compound	symmetry	method	remark	result
PdNi4Cu4In3	P3m1, no. 156	r²SCAN+rVV10	-	volume of the unit cell (12 atoms) 160.6 Å³; volume per atom 13.38 Å³
tetragonal potassium azide	-	r2SCAN	-	cell volume V (Z = 4) 261.0 Å³
CrRuIrGa	F-43m, no. 216	PET-OMat-S (machine-learned potential)	not the ground state	conventional cell volume (Z = 4) 220.7 Å³
AgNi2VS4	P-42m, no. 111	PET-OMat-S (machine-learned potential)	-	unit cell volume 167.2 Å³; number of atoms in the cell 8; volume per atom 20.89 Å³
PbCdF4	R-3m, no. 166	PBE	-	cell volume (hexagonal axes) 284.2 Å³; number of atoms in the cell 18
Na3LiCl4	Pm-3m, no. 221	optB88-vdW	-	unit cell volume 166.0 Å³; number of formula units Z 1; volume per atom 20.75 Å³
Pb2TeS	R-3m, no. 166	PBE	-	cell volume (hexagonal axes) 376.7 Å³; number of formula units Z 3
Cd2ZnSe3	P3m1, no. 156	Stillinger-Weber (force field)	-	volume of the unit cell 310.7 Å³; number of atoms in the cell 12; volume per atom 25.90 Å³
LaSc2In2N5	Imm2, no. 44	r2SCAN	-	unit-cell volume (Z = 2) 266.6 Å³
YNi5B2	Immm	r2SCAN	-	unit cell volume 176.3 Å³; number of atoms in the cell 16
Li2Ni19Si6O32	R3m, no. 160	r2SCAN	-	volume of the unit cell (hexagonal axes) 1627 Å³; number of atoms in the cell 177
Pd2Ge	P4/nmm	r²SCAN+SOC	-	unit cell volume 92.82 Å³; number of atoms in the cell 6
Ga2SnTe	I-42d, no. 122	r2SCAN	-	conventional cell volume (16 atoms) 479.2 Å³
VNb2N3	C2/m, no. 12	PBEsol	-	unit cell volume 237.8 Å³; number of atoms in the cell 24
orthorhombic YFeO3	Pnma	HSE06	-	conventional cell volume (Z = 4) 224.0 Å³; volume per atom 11.20 Å³
InGaS2	R3m	SevenNet-0+D3(BJ) (machine-learned potential)	-	conventional cell volume (hexagonal axes) 285.0 Å³; number of formula units Z 3
Sc2InSe	P63/mmc	r²SCAN+rVV10	-	unit cell volume 178.9 Å³; number of formula units Z 2
Ca4AsBiO	I4mm	vdW-DF	-	volume of the conventional unit cell 363.8 Å³; number of formula units Z 2
HfSSe	P2/m, no. 10	PBE+D3(BJ)	-	volume of the unit cell 137.6 Å³; number of atoms in the cell 6
Mg2RuH6	Fm-3m, no. 225	MS2	-	conventional cell volume 285.5 Å³; number of formula units Z 4; volume per atom 7.930 Å³
cubic CaTiO3	Pm-3m	PBE	-	unit cell volume (5 atoms) 58.72 Å³; volume per atom 11.74 Å³
KSn2S4	C2/m, no. 12	r2SCAN	-	cell volume V 383.7 Å³; number of formula units Z 2; volume per atom 27.41 Å³
V3Zn	Pm-3n, no. 223	OFR2	-	volume of the conventional unit cell (Z = 2) 106.4 Å³; volume per atom 13.30 Å³
Fe3Pd3PtNi2	Cm, no. 8	EAM (force field)	-	volume of the conventional unit cell (Z = 2) 231.7 Å³
TaNbO5	Pmn2_1, no. 31	RPBE	-	conventional cell volume (Z = 2) 202.7 Å³; volume per atom 14.48 Å³
Cs2KTbF6	I4/m, no. 87	r2SCAN	-	unit cell volume (Z = 2) 422.6 Å³; volume per atom 21.13 Å³
Pt4Pd3Sb	I4/mmm, no. 139	PET-OMat-S (machine-learned potential)	-	volume of the unit cell 257.3 Å³; number of formula units Z 2
MnAg3	I4/mmm, no. 139	r2SCAN	-	unit cell volume (Z = 4) 270.7 Å³
CaCoTc2O6	R3, no. 146	r²SCAN+U	-	unit cell volume (hexagonal axes) 350.7 Å³; number of atoms in the cell 30
Ba2Bi2O5	P4/mmm, no. 123	TM	-	conventional cell volume (9 atoms) 161.7 Å³
PrNi2Sn2	I4/mmm, no. 139	r2SCAN	-	unit cell volume 204.3 Å³; number of atoms in the cell 10
Pd3Zn4	R-3m, no. 166	r2SCAN	-	conventional cell volume (hexagonal axes) 293.4 Å³; number of formula units Z 3; volume per atom 13.97 Å³